Calculated properties

r2SCAN+rVV10 with HSE06 band edges run on orthorhombic ScOCl (Pmmn), interstitial chlorine (Clᵢ), in the growth that favours it most finished: ΔHf (EF = E_VBM + Eg/2) = 1.07 eV
r2SCAN with HSE06 band edges run on cubic BaZrO₃, nitrogen incorporated on the oxygen sublattice (NO), in the growth that favours it most finished: ΔHf (EF = E_VBM + Eg/2) = 1.43 eV
r2SCAN with HSE06 band edges run on triclinic silver zinc indium sulfide AgZn₃InS₅ (P1), indium-on-zinc antisite defect (InZn), site 1a at 0.0 0.19 0.59, in the growth that favours it most finished: ΔHf (EF = E_VBM + Eg/2) = -0.01 eV
r2SCAN+rVV10 with HSE06 band edges run on SnGeS3 (P21/c), Fe on Ge's site, in the growth that favours it most (remark: further charges may be stable) finished: ΔHf (EF = E_VBM + Eg/2) = 0.28 eV
r2SCAN+rVV10 with HSE06 band edges run on monoclinic yttrium bismuth selenide YBiSe₃ (P2₁/m), hydrogen in an interstitial position (Hᵢ), in the growth that favours it most finished: ΔHf (EF = E_VBM + Eg/2) = 1.45 eV
r2SCAN+rVV10 with HSE06 band edges run on triclinic C₁₇H₁₅N₃O₄S (P-1), hydrogen vacancy (VH), site 2i at 0.18 0.68 0.92, in equilibrium with the phases into which the crystal would decompose finished: ΔHf (EF = E_VBM + Eg/2) = 1.22 eV
r2SCAN+rVV10 with HSE06 band edges run on monoclinic silver zinc indium selenide AgZnInSe₃ (Cm), strontium incorporated on the silver sublattice (SrAg), in the growth that favours it most finished: ΔHf (EF = E_VBM + Eg/2) = 1.46 eV
r2SCAN with HSE06 band edges run on paracelsian-type SrGa₂Si₂O₈, gallium-on-silicon antisite defect (GaSi), site 4e at 0.06 0.08 0.74, in the growth that favours it most (remark: further charges may be stable) finished: ΔHf (EF = E_VBM + Eg/2) = 1.11 eV
r2SCAN with HSE06 band edges run on AgBi4F13 (I-4), Bi on Ag's site, in the growth that favours it most (remark: further charges may be stable) finished: ΔHf (EF = E_VBM + Eg/2) = 1.99 eV
r2SCAN+rVV10 with HSE06 band edges run on rhombohedral ordered Mg₀.₅Cd₀.₅Se (R3m), magnesium vacancy (VMg), in the growth that favours it most finished: ΔHf (EF = E_VBM + Eg/2) = 1.78 eV
r2SCAN with HSE06 band edges run on H-type La₂Si₂O₇, chlorine incorporated on the oxygen sublattice (ClO), site 2i at 0.06 0.98 0.15, in the growth that favours it most finished: ΔHf (EF = E_VBM + Eg/2) = 1.06 eV
r2SCAN+rVV10 with HSE06 band edges run on α-Mg₃Sb₂, interstitial magnesium (Mgᵢ), in the growth that favours it most (remark: further charges may be stable) finished: ΔHf (EF = E_VBM + Eg/2) = 0.83 eV
r2SCAN with HSE06 band edges run on monoclinic calcium bismuth gallium oxide Ca₂BiGaO₆ (P2₁/c), tin incorporated on the bismuth sublattice (SnBi), in equilibrium with the phases into which the crystal would decompose (remark: further charges may be stable) finished: ΔHf (EF = E_VBM + Eg/2) = 1.14 eV
r2SCAN+rVV10 with HSE06 band edges run on tetragonal Al₂SiTe (I-42d), aluminum vacancy (VAl), in the growth that favours it most finished: ΔHf (EF = E_VBM + Eg/2) = 2.47 eV
r2SCAN with HSE06 band edges run on kyawthuite (BiSbO₄), oxygen vacancy (VO), site 8f at 0.1 0.09 0.96, in the growth that favours it most (remark: further charges may be stable) finished: ΔHf (EF = E_VBM + Eg/2) = 0.75 eV
r2SCAN with HSE06 band edges run on tetragonal BaZnPF (P4/nmm), zinc-on-barium antisite defect (ZnBa), in the growth that favours it most finished: ΔHf (EF = E_VBM + Eg/2) = 2.44 eV
r2SCAN with HSE06 band edges run on tetragonal strontium scandium oxide Sr₃Sc₂O₆ (I4/mmm), strontium-on-scandium antisite defect (SrSc), in the growth that favours it most finished: ΔHf (EF = E_VBM + Eg/2) = 1.34 eV
r2SCAN with HSE06 band edges run on Na5Nd4Si4O16F (I-4), Zr on Nd's site, in the growth that favours it most (remark: further charges may be stable) finished: ΔHf (EF = E_VBM + Eg/2) = -0.35 eV
r2SCAN+rVV10 with HSE06 band edges run on orthorhombic rubidium platinum sulfide Rb₂Pt₃S₄ (Fmmm), platinum vacancy (VPt), site 8e at 0.25 0.25 0, in the growth that favours it most (remark: further charges may be stable) finished: ΔHf (EF = E_VBM + Eg/2) = 1.17 eV
r2SCAN with HSE06 band edges run on orthorhombic La₄SiO₈ (Pnma), hydrogen in an interstitial position (Hᵢ), in the growth that favours it most finished: ΔHf (EF = E_VBM + Eg/2) = 1.05 eV
r2SCAN+rVV10 with HSE06 band edges run on rhombohedral CdIn₄As₄S (R3m), cobalt incorporated on the indium sublattice (CoIn), site 3a at 0 0 0.2, in the growth that favours it most finished: ΔHf (EF = E_VBM + Eg/2) = 1.43 eV
r2SCAN with HSE06 band edges run on hexagonal diamond Si (P6₃/mmc), interstitial silicon (Siᵢ), in the growth that favours it most (remark: further charges may be stable) finished: ΔHf (EF = E_VBM + Eg/2) = 3.76 eV
r2SCAN with HSE06 band edges run on BaSiN2 (Cmce), S on N's site, site 8f at 0 0.1 0.42, in the growth that favours it most (remark: further charges may be stable) finished: ΔHf (EF = E_VBM + Eg/2) = 3.23 eV
r2SCAN+rVV10 with HSE06 band edges run on BaSb2F12 (P-1), interstitial F, in the growth that favours it most finished: ΔHf (EF = E_VBM + Eg/2) = 1.77 eV